Calculated properties

Compound, Space group, Method, Density of states at the Fermi energy [per eV per atom]
KNa2, P63/mmc, r2SCAN, 0.56
CoRh4Ga5, P4/mmm, r2SCAN, 0.27
P3SSc8Se4, R-3m, r2SCAN, 0.39
Ge2HfNi9, P4/mmm, r2SCAN, 0.41
Cu3Si, I4/mmm, r2SCAN, 0.23
Pt4SbSn3Sr2, P-4m2, r2SCAN, 0.44
Ag4Cu3F12Rb, Im-3, r2SCAN+U, 0.29
Mg4In3, P63/m, r2SCAN, 0.42
CrGe6Mn6, P6/mmm, r2SCAN, 0.34
La3Si4Zn4, Immm, r2SCAN, 0.33
TiCu5Ga2, P4/mmm, r2SCAN, 0.38
ScCoRu2C, P4/mmm, r2SCAN, 0.40
Sc6P3Se2S, C2/m, r2SCAN, 0.38
MgSe8Ti4, C2/m, r2SCAN, 0.50
TiNbZnIn, Pmmm, r2SCAN, 0.52
Fe3Al, Fm-3m, r2SCAN, 1.13
Au5Ba12Rh2, C2/m, r2SCAN, 0.63
Ca2In2Mg15, R-3m, r2SCAN, 0.34
AlFeLa, C2/m, r2SCAN, 0.40
KCm2F8, C2/m, r2SCAN, 0.63
La3Si4Zn2, C2/m, r2SCAN, 0.34
SScY, P3m1, r2SCAN, 0.53
GaGeLaPt2, P4/nmm, r2SCAN, 0.54
CaIn2Pd5, I4/mmm, r2SCAN, 0.36
Al4Mn3Rh, P2/m, r2SCAN, 0.49
GaMgZn, P-6m2, r2SCAN, 0.28
BaGaGe2Zn, I-4m2, r2SCAN, 0.20
AuCsLiSb, R3m, r2SCAN+rVV10, 0.025
Pd14TaZr, P4/mmm, r2SCAN, 0.80
AgAuRhY, Pmmm, r2SCAN, 0.11
Ga3NiSr4, Pmm2, r2SCAN, 0.76
Ag3Ca4In, R-3m, r2SCAN, 0.44